{"formula": "tetragonal Sr3Fe2RhO9", "sg": "P4/mmm, No. 123", "xc": "r²SCAN+U", "nearest neighbours (Fe–O) [Å]": 1.93, "nearest neighbours (Rh–O) [Å]": 1.94, "nearest neighbours (Sr–O) [Å]": 2.68}
{"formula": "rutile TiO2", "case": "nearest-neighbor V_{O}–Al_{Ti} pair", "xc": "r²SCAN", "remark": "sensitive to the host's soft mode", "binding energy (positive if they attract) (Al_Ti(-1) + v_O(+2) → Al_Ti–v_O(+1)) [eV]": 0.12}
{"formula": "YGe3", "sg": "Cmcm", "xc": "r²SCAN", "formation energy [eV/atom]": -0.5}
{"formula": "monoclinic Y6AlTe5", "sg": "C2/m, No. 12", "xc": "r²SCAN+rVV10", "elastic constant (C11) [GPa]": 106, "elastic constant (C12) [GPa]": 33.2, "elastic constant (C13) [GPa]": 47.0, "elastic constant (C22) [GPa]": 105, "elastic constant (C23) [GPa]": 47.3, "elastic constant (C33) [GPa]": 90.1}
{"formula": "Y6PtS5", "sg": "C2/m", "xc": "r²SCAN", "colour CIELAB (L*)": 77, "colour CIELAB (a*)": -1, "colour CIELAB (b*)": 28, "colour CIELAB (C*)": 28}
{"formula": "rhombohedral BaIrCuZn", "sg": "R3m, No. 160", "xc": "r²SCAN", "unscreened plasma energy of free electrons [eV]": 4.16, "least unscreened plasma energy over polarisations [eV]": 2.38, "lowest plasmon [eV]": 9.43, "plasmonic quality −ε1/ε2 at 633 nm": 0.08, "sunlight absorbed by an opaque piece [%]": 46, "daylight through a 10 nm film [%]": 30}
{"formula": "tetragonal BaSr3Bi2O", "sg": "I4mm, No. 107", "xc": "r²SCAN+rVV10", "formation energy [eV/atom]": -1.8}
{"formula": "YAlSn", "sg": "Cmcm", "xc": "r²SCAN", "interband ε2 (3 eV)": 18, "interband ε2 (5 eV)": 8.2}
{"formula": "monoclinic CdGePSb", "sg": "C2, No. 5", "xc": "mBJ", "calculated band gap [eV]": 0.6}
{"formula": "monoclinic Ba2CaGa2P4", "sg": "C2/m, No. 12", "case": "temperature: 600 K", "xc": "r²SCAN+rVV10", "median free path (heat carriers) [nm]": 14, "median speed (heat carriers) [km/s]": 2.3, "median lifetime (heat carriers) [ps]": 5.8}
{"formula": "monoclinic C9H10BF3N3P", "sg": "P21, No. 4", "xc": "r²SCAN+rVV10", "bulk over shear modulus": 2.60, "longitudinal sound speed [km/s]": 3.50, "transverse sound speed [km/s]": 1.77, "mean sound speed [km/s]": 1.98, "Debye temperature [K]": 273, "minimum lattice thermal conductivity [W/(m K)]": 0.84}
{"formula": "rhombohedral K6NpO6", "sg": "R-3, No. 148", "xc": "r²SCAN", "electron mass (in the ab plane) [m_e]": 5.9, "electron mass (along c) [m_e]": 12}
{"formula": "triclinic Na3V(SO4)3", "sg": "P-1, No. 2", "xc": "HSE06", "calculated band gap [eV]": 3.0}
{"formula": "orthorhombic ZnScRhO4", "sg": "Imma, No. 74", "case": "temperature: 600 K", "xc": "r²SCAN", "median free path (heat carriers) [nm]": 57, "median speed (heat carriers) [km/s]": 3.1, "median lifetime (heat carriers) [ps]": 15}
{"formula": "monoclinic Mg2ZnS3", "sg": "Cc, No. 9", "case": "Li_{Zn}, under the most favorable growth conditions for the defect", "xc": "r²SCAN with HSE06 band edges", "remark": "further charges may be stable", "formation energy with Fermi level at valence band top (charge +1) [eV]": 1.20, "formation energy with Fermi level at valence band top (charge 0) [eV]": 1.16, "formation energy with Fermi level at valence band top (charge -1) [eV]": 2.17}
{"formula": "CdFeF5", "sg": "C2/c", "xc": "r²SCAN+U", "energy above hull [meV/atom]": 33, "density [g/cm³]": 4.41}
{"formula": "trigonal In8Bi", "sg": "P-31m, No. 162", "case": "(11-20) surface plane", "xc": "r²SCAN+rVV10", "remark": "perhaps lowered by a distortion", "surface energy [J/m2]": 0.5}
{"formula": "hexagonal Ta2B2C", "sg": "P-6m2, No. 187", "case": "(20-21) surface plane", "xc": "r²SCAN", "surface energy [J/m2]": 3.3}
{"formula": "monoclinic double perovskite Sr2CoWO6", "xc": "r²SCAN+U", "mean Bader charge (Sr) [e]": 1.64, "mean Bader charge (Co) [e]": 1.44, "mean Bader charge (W) [e]": 3.16, "mean Bader charge (O) [e]": -1.31}
{"formula": "triclinic Co(AsF6)2", "sg": "P-1, No. 2", "xc": "r²SCAN+U+rVV10", "effective density of valence states at 300 K [per cm³]": 3e+21, "distance to the next valence band of its spin [eV]": 0.00}
{"formula": "TiPdP", "sg": "P-62m", "xc": "r²SCAN", "electrons per atom (filled shells, Ti 3d)": 3.0, "band centre from the Fermi level (filled shells, Ti 3d) [eV]": -2.29, "electrons per atom (filled shells, Pd 4d)": 9.0, "band centre from the Fermi level (filled shells, Pd 4d) [eV]": -4.52, "electrons per atom (filled shells, P 3p)": 3.9, "band centre from the Fermi level (filled shells, P 3p) [eV]": -5.02}
{"formula": "tetragonal Hf2CrPt9", "sg": "P4/mmm, No. 123", "xc": "r²SCAN", "plasma frequency [eV]": 3.38, "rms Fermi velocity [×10⁵ m/s]": 3.24, "resistivity times mean free path [×10⁻¹⁶ Ω m²]": 16.5, "lowest plasma frequency [eV]": 2.96, "highest plasma frequency [eV]": 3.57, "resistivity times mean free path along best axis [×10⁻¹⁶ Ω m²]": 14.4}
{"formula": "cubic La3YO6", "sg": "Ia-3, No. 206", "case": "V_{O}", "xc": "DD-RSH-CAM", "remark": "further charges may be stable", "emission width at 300 K (hole capture at charge +1) [eV]": 0.57}
{"formula": "orthorhombic EuCm3V4O16", "sg": "C222, No. 21", "xc": "r²SCAN shifted to the HSE06 gap", "onset of direct absorption at 1 per μm [eV]": 3.03, "calculated onset above band gap [eV]": 0.02, "onset of direct absorption at 10 per μm [eV]": 3.10, "direct absorption at 589 nm [per μm]": 0.00, "efficiency of an ideal solar cell 0.5 μm thick by direct absorption [%]": 3.3}